Calculated properties

With DFT (r2SCAN), we obtain for LaSbS in Pnma a bulk modulus K of 71 GPa. With DFT-PBEsol, we obtain for LaRhF6 in R-3 (remark: doubtful) a lowest Γ-point phonon frequency excluding acoustic modes (imaginary reported as negative) of 97.41 cm⁻¹. Calculations on CaPuO2I in P21/m with r2SCAN+U yield an iodine 5p occupation number per atom of 5.4 and a normalized first moment of the occupied I 5p projected density of states about the VBM of -3.61 eV. With DFT (r2SCAN), we obtain for HfCrSi in P4/nmm an orbital-resolved DOS at E_F for Hf 5d (eV⁻¹ per Hf atom) of 0.45, an orbital-resolved DOS at E_F for Cr 3d (eV⁻¹ per Cr atom) of 0.48 and an orbital-resolved DOS at E_F for Si 3p (eV⁻¹ per Si atom) of 0.15. Calculations on Hf2PtSe6 in R-3 with rev-vdW-DF2 yield an elastic stiffness c33 of 33.18 GPa, an elastic stiffness c44 of 10.01 GPa and a ν_VRH of 0.275. With r2SCAN+U, we obtain for Tl3Mn2VF9 in P-3m1 a mean Mn spin moment together with the spin it induces in its surroundings of 5 Bohr magnetons and a mean V spin moment together with the spin it induces in its surroundings of 3 Bohr magnetons. Calculations on C4H6Ag2F6O7S2 in P-1 with r2SCAN+rVV10 yield an energy above the hull (EAH) of 255 meV/atom, an E_coh per atom of 4.10 eV atom⁻¹ and a mass density of 3.10 g/cm^3. With r2SCAN+rVV10, we obtain for SnOF2 in Pca21 (remark: elastically unstable) a C11 of 161 GPa, a C12 of 21.3 GPa, a C13 of 62.8 GPa, a C22 of 76.2 GPa, a C23 of 23.0 GPa and a C33 of 164 GPa. Calculations on Ac2NiNpO8 in P-1 with r2SCAN+U yield an energy above the hull (EAH) of 123 meV/atom and a mass density of 8.08 g/cm^3. Calculations on I4/mmm ZrH2(101) on P63/mmc ScAl3C3(0001), fit 2 with r2SCAN+rVV10 (remark: this method failed a lab check: work of separation) yield a work of separation of 1.46 J/m^2. Calculations on SrLu3GaSiO9 in P21/c with hybrid DFT (HSE06) yield a HSE06 bulk modulus of 131 GPa, a shear modulus calculated with the HSE06 hybrid functional of 69 GPa and an elastic modulus E at the HSE06 level of 175 GPa. With HSEsol, we obtain for Cr3C in Immm a calculated band gap of 0.00 eV. Calculations on MgSc4Se5 in I4/m with DFT (r2SCAN) yield an unscreened intraband plasma energy of 4.00 eV, a minimum unscreened plasma energy over polarizations of 3.46 eV, a position of the lowest plasmon resonance of 2.22 eV, a width of the transparent window on the high-energy side of the plasmon of 1.06 eV, a negative of the ratio of the real to the imaginary part of the permittivity at 633 nm of 1.1 and a solar absorptance of an opaque sample of 46 %. With DFT (r2SCAN), we obtain for SnNbO4 in Cm a magnetization M of 0.00 μB/atom. With SevenNet-0 (machine-learned potential), we obtain for L12 Mn3Ge in Pm-3m a lowest Γ-point phonon frequency excluding acoustic modes (imaginary reported as negative) of -27.77 cm⁻¹. Calculations on AuAlSiSe4 in I-4 with DFT (r2SCAN) yield a direction-averaged hole mass m_h (harmonic mean) of 0.995 mₑ.